Computed values

RbTl2UBr8 in P2/m was studied in r2SCAN+rVV10, where its E_hull equals 67 meV atom⁻¹, its cohesive energy E_c equals 3.28 eV per atom, its D_calc equals 5.08 g/cm^3 and its DFT+SOC formation energy equals -1.316 eV per atom.
TaMnSr2O6 in C2/m, No. 12 was studied in r2SCAN+U, where its E_hull equals 0.0 meV atom⁻¹, its D_calc equals 6.70 g/cm^3 and its DFT+SOC formation energy equals -3.091 eV per atom.
Pb3Na2Cl8 in C2/m, No. 12 was studied in r2SCAN+rVV10, where its E_hull equals 86 meV atom⁻¹, its cohesive energy E_c equals 3.29 eV per atom, its D_calc equals 4.15 g/cm^3 and its DFT+SOC formation energy equals -1.517 eV per atom.
Nb2Co2GaSb in I-42d was studied in DFT-r2SCAN, where its E_hull equals 15 meV atom⁻¹, its cohesive energy E_c equals 5.01 eV per atom, its D_calc equals 8.38 g/cm^3 and its DFT+SOC formation energy equals -0.390 eV per atom.
CmOBr in P4/nmm, No. 129 was studied in r2SCAN+rVV10, where its E_hull equals 0.0 meV atom⁻¹, its cohesive energy E_c equals 5.91 eV per atom, its D_calc equals 9.31 g/cm^3, its total magnetic moment equals 0.00 μB per formula unit and its DFT+SOC formation energy equals -3.063 eV per atom.
ScCsTe2 in R-3m, No. 166 was studied in r2SCAN+rVV10, where its E_hull equals 0.0 meV atom⁻¹, its cohesive energy E_c equals 3.98 eV per atom, its D_calc equals 5.07 g/cm^3 and its DFT+SOC formation energy equals -1.476 eV per atom.
Na-ordered P2-NaCo2O4 in Pmmn was studied in r2SCAN+U, where its E_hull equals 0.0 meV atom⁻¹ and its D_calc equals 4.52 g/cm^3.
Within DFT-r2SCAN, GaSc3S6 in Cmc2_1, No. 36 is found to have an E_hull of 75 meV atom⁻¹, a cohesive energy E_c of 5.04 eV per atom and a D_calc of 3.31 g/cm^3.
Within r2SCAN+rVV10, SrSn2Te3 in P-3m1 is found to have an E_hull of 48 meV atom⁻¹, a cohesive energy E_c of 3.55 eV per atom, a D_calc of 5.79 g/cm^3 and a DFT+SOC formation energy of -0.807 eV per atom.
Within r2SCAN+rVV10, OsI2F2 in Cmmm, No. 65 is found to have an E_hull of 0.0 meV atom⁻¹, a cohesive energy E_c of 3.61 eV per atom, a D_calc of 6.86 g/cm^3 and a DFT+SOC formation energy of -0.949 eV per atom.
Within r2SCAN+U, MnZnSi4O10 in P4/ncc, No. 130 is found to have an E_hull of 67 meV atom⁻¹ and a D_calc of 3.33 g/cm^3.
Cs5H2F3 in C2/m, No. 12 was studied in r2SCAN+rVV10, where its E_hull equals 34 meV atom⁻¹, its cohesive energy E_c equals 2.96 eV per atom and its D_calc equals 4.11 g/cm^3.
C17H15N2O2 in Cc was studied in r2SCAN+rVV10, where its E_hull equals 271 meV atom⁻¹, its cohesive energy E_c equals 5.07 eV per atom and its D_calc equals 1.46 g/cm^3.
Within r2SCAN+rVV10, HgCaBr2 in R-3m, No. 166 is found to have an E_hull of 98 meV atom⁻¹, a cohesive energy E_c of 3.11 eV per atom, a D_calc of 4.84 g/cm^3 and a DFT+SOC formation energy of -1.600 eV per atom.
PbCsBr2Cl in Cmcm, No. 63 was studied in r2SCAN+rVV10, where its E_hull equals 12 meV atom⁻¹, its cohesive energy E_c equals 3.23 eV per atom, its D_calc equals 4.91 g/cm^3 and its DFT+SOC formation energy equals -1.536 eV per atom.
Within r2SCAN+rVV10, CuLa2CsTeS3 in Cmcm, No. 63 is found to have an E_hull of 12 meV atom⁻¹, a cohesive energy E_c of 4.99 eV per atom, a D_calc of 4.93 g/cm^3 and a DFT+SOC formation energy of -1.850 eV per atom.